DFT results

IrRh6In (P4/mmm), +1.5% uniaxial strain along [001] | PBEsol+DMFT | electronic heat capacity coefficient γ: 18.696 mJ/(mol K²)
Sc2TiO (P63/mmc, no. 194), +1% biaxial strain in the (0001) plane | PBEsol+DMFT | electronic heat capacity coefficient γ: 9.432 mJ/(mol K²)
RhCo4 (I4/mmm, no. 139) | PBEsol+DMFT | electronic heat capacity coefficient γ: 61.90 mJ/(mol K²)
Fe3Sn2 (R-3m, no. 166) | PBEsol+DMFT | electronic heat capacity coefficient γ: 120.00 mJ/(mol K²)
Cr3Pt4Cu (P4/mmm, no. 123) | PBEsol+DMFT (remark: not the ground state) | electronic heat capacity coefficient γ: 60.872 mJ/(mol K²)
TiAg2In (F-43m, no. 216) | PBEsol+DMFT | electronic heat capacity coefficient γ: 9.612 mJ/(mol K²)
Ir2CuO6 (P42/mnm, no. 136) | PBEsol+DMFT | electronic heat capacity coefficient γ: 27.324 mJ/(mol K²)
Sr2NiO3I (P4/nmm) | PBEsol+DMFT | electronic heat capacity coefficient γ: 28.490 mJ/(mol K²)
SrCo2Sb2 (I4/mmm), (101) surface, 12.0 Å film | PBEsol+DMFT | electronic heat capacity coefficient γ: 51.70 mJ/(mol K²)
Rh2NiZn4 (I4/mmm, no. 139) | PBEsol+DMFT | electronic heat capacity coefficient γ: 2.884 mJ/(mol K²)
Ni2In2Sb (P-3m1, no. 164), on the lattice of Au2In2Sb | PBEsol+DMFT | electronic heat capacity coefficient γ: 9.290 mJ/(mol K²)
CrCu5 (P4/mmm, no. 123), on the lattice of CrNi5 | PBEsol+DMFT | electronic heat capacity coefficient γ: 11.418 mJ/(mol K²)
Cr2Fe5Ni (I4/mmm) | PBEsol+DMFT | electronic heat capacity coefficient γ: 81.04 mJ/(mol K²)
Ta2W3Nb2 (R-3m, no. 166) | PBEsol+DMFT | electronic heat capacity coefficient γ: 15.050 mJ/(mol K²)
TaNbW6 (Cmmm, no. 65) | PBEsol+DMFT | electronic heat capacity coefficient γ: 7.320 mJ/(mol K²)
Co9InSn2 (P4/mmm, no. 123) | PBEsol+DMFT | electronic heat capacity coefficient γ: 211.3 mJ/(mol K²)